According to PBEsol, CuW3Ti2 (space group C2) has a conventional cell volume (Z = 2) of 183.4 Å³ and a volume per atom of 15.28 Å³.